Simulation summary

compound; space group; system; functional; remark; result
Ho2Si4CN6; P21/c; N vacancy, site 4e at 0.26 0.53 0.78; r2SCAN with HSE06 band edges; "further charges may be stable; 4f levels left out"; "(3+/1+) CTL above the VBM 1.07 eV; (3+/1+) CTL below the CBM 3.35 eV; (1+/0) CTL above the VBM 3.52 eV; (1+/0) CTL below the CBM 0.90 eV; (0/1-) CTL above the VBM 3.54 eV; (0/1-) CTL below the CBM 0.88 eV"
TlSn2Br5; I4/mcm; -; HSE06; -; calculated E_gap 2.99 eV
cadmium tin oxide CdSnO3; P2_1/m; -2.25% [010] uniaxial strain; PBEsol; doubtful; "average ε_∞ 4.583; n_avg (long-wavelength limit, mean over directions) 2.141"
intermetallic Mg2Pt5Ga; Pbam; neutral missing Ga atom, Ga-rich conditions; r2SCAN; -; formation enthalpy 3.41 eV